Calculations on TiV2Se6 in C2/m with r²SCAN+rVV10 yield an exfoliation energy of 20.6 meV/Å², an exfoliation energy of 70 meV/atom, an exfoliation energy from a better stacking of 22.4 meV/Å², a layer states at Fermi level of 0.26 per eV per atom and a layer work function of 5.52 eV. Calculations on monoclinic Zn2PbRb2S4 in C2/m with r²SCAN+rVV10 yield an energy above hull of 25 meV/atom, a cohesive energy of 3.33 eV/atom, a density of 4.58 g/cm³ and a formation energy with spin-orbit coupling of -1.028 eV/atom. Calculations on orthorhombic Al2CaTe4 in Cccm with LDA yield a volume of 30.0 Å³/atom. Calculations on V4CN3 in Pmm2 (on the lattice of Ta4CN3) with r²SCAN yield a calculated band gap of 0.00 eV. With OFR2, we obtain for Pd3Ag2Sn in P2/m a calculated band gap of 0.00 eV. With r²SCAN, we obtain for Ba3Ag2Si2 in C2/m a nearest neighbours (Si–Si) of 2.41 Å, a nearest neighbours (Ag–Si) of 2.64 Å and a nearest neighbours (Ba–Ag) of 3.36 Å. Calculations on cubic barium thorate with r²SCAN yield a net moment of 0.00 μB/atom. Calculations on cubic TlLiFr2Br6 in Fm-3m with r²SCAN+rVV10 yield a mean Bader basin volume (Fr) of 41.8 Å³, a mean Bader basin volume (Li) of 4.0 Å³, a mean Bader basin volume (Tl) of 19.1 Å³ and a mean Bader basin volume (Br) of 37.4 Å³. With r²SCAN, we obtain for a neutral missing N atom (V(N)) in orthorhombic zinc germanium nitride in Pna2_1 (Wyckoff position 4a at (0.07, 0.61, 0.36), N-rich limit) a unrelaxed formation energy of 3.49 eV and a change of net moment of 1 μB. Calculations on tetragonal KBrF in I4/mmm with r²SCAN+D3(BJ)-ATM yield a volume of 23.4 Å³/atom. Calculations on trigonal Al2Mn3PdZr2 in P3m1 ((10-10) plane strained biaxially by +0.8%) with PBEsol yield a net moment of 0.95 μB/atom. With r²SCAN, we obtain for Sc5FeCu4 in P4/mmm a width of hyperbolic range of 0.00 eV and a mean interband ε2 from 800 to 2500 nm of 24. With B1WC, we obtain for orthorhombic AlGa2N2P in Imm2 a calculated smallest direct gap of 1.272 eV and a median energy of the optical transitions of 7.013 eV. Calculations on monoclinic NbSr2N3 in C2/c (for T = 300 K) with r²SCAN yield a lattice thermal conductivity of 2.2 W/(m K), an isotopically pure lattice thermal conductivity of 2.2 W/(m K), a lattice thermal conductivity in 100 nm grains of 1.8 W/(m K), a lattice thermal diffusivity of 1.2 mm²/s, an isochoric heat capacity of 1.90 MJ/(m³ K) and a heat capacity weighted anharmonic linewidth percent of frequency of 2.7. Calculations on rhombohedral BiSr2I in R-3m with r²SCAN shifted to the HSE06 gap with spin–orbit coupling yield a calculated onset above band gap of 0.22 eV, an onset of direct absorption at 10 per μm of 1.93 eV, a direct absorption at 589 nm of 13 per μm and an efficiency of an ideal solar cell 0.5 μm thick by direct absorption of 27.6 %. With r²SCAN+rVV10, we obtain for triclinic C9H18Cu2N7 in P-1 an effective density of valence states at 300 K of 3.3e+20 per cm³, a distance to the next valence band of its spin of 0.00 eV and a distance to the valence top of the other spin of 0.15 eV. With r²SCAN+U, we obtain for triclinic Co2AgF6 in P-1 an elastic constant (C45) of -4.7 GPa, an elastic constant (C46) of 2.5 GPa and an elastic constant (C56) of 0.3 GPa. With r²SCAN shifted to the HSE06 gap, we obtain for monoclinic ZrCu2Se3 in C2/m a refractive index at long wavelengths of 3.12, an electronic permittivity of 9.75, a refractive index at 589 nm of 3.63, a birefringence at long wavelengths of 0.144, a birefringence at 589 nm of 0.358 and an onset of direct absorption at 1 per μm of 1.40 eV. Calculations on CsAgCu2Br4 in I222 with HSE06 yield a calculated least direct gap of 3.91 eV and a calculated band gap with spin-orbit coupling of 3.32 eV. Calculations on tetragonal SnInAgTe4 in I-4 with r²SCAN+rVV10 yield an elastic constant (C11) of 40.9 GPa, an elastic constant (C12) of 22.6 GPa, an elastic constant (C13) of 23.9 GPa, an elastic constant (C33) of 42.1 GPa, an elastic constant (C44) of 20.7 GPa and an elastic constant (C66) of 21.7 GPa. Calculations on orthorhombic LaSeO3Cl in Pnma with r²SCAN yield an electrons per atom (filled shells, Cl 3p) of 5.5, a band centre from the valence band top (filled shells, Cl 3p) of -1.00 eV, an electrons per atom (filled shells, O 2p) of 4.8 and a band centre from the valence band top (filled shells, O 2p) of -2.14 eV. Calculations on trigonal In6BaBr8 in P-3 with r²SCAN+rVV10 yield an energy of formation of -1.03 eV/atom. Calculations on rhombohedral Na8OBr3Cl3 in R-3m with r²SCAN+rVV10 yield an electron density of states mass of 0.47 m_e, an effective density of conduction states at 300 K of 8.1e+18 per cm³, a distance to the next conduction band of 1.56 eV, a hole mass of 8.5 m_e, a hole density of states mass of 8.2 m_e and an effective density of valence states at 300 K of 5.9e+20 per cm³. Calculations on tetragonal AlZnAu2Ba in I-4m2 with r²SCAN yield a nearest neighbours (Au–Al) of 2.61 Å, a nearest neighbours (Au–Zn) of 2.61 Å and a nearest neighbours (Ba–Au) of 3.51 Å. With r²SCAN, we obtain for Mg6AuBi2 in P-62m a mean interband ε2 from 800 to 2500 nm of 16. With r²SCAN, we obtain for NiAgIn in Cmcm a states at the Fermi level of 0.46 per eV per atom. Calculations on MnPt5 in Amm2 with PBEsol yield an energy of formation of -0.13 eV/atom. With HSE06, we obtain for orthorhombic CaNaCs2Cl5 in Cmc2_1 a calculated band gap of 6.25 eV. With r²SCAN, we obtain for tetragonal Au4Ag3Pd5(112) surface in P-4m2 a work function of 4.94 eV. Calculations on CuInPd in P21/m with PBEsol yield a mean distance from the Pd site to its 5 nearest neighbours of 2.729 Å. Calculations on monoclinic Al5NAs3Sb in Cm with PET-OMat-S (machine-learned potential) (remark: without LO-TO splitting) yield a top optical phonon of 693 cm-1. With HISS, we obtain for cubic CdPd7 in Fm-3m (uniaxial strain ε = -2.4% along [110]) a volume of 15.4 Å³/atom.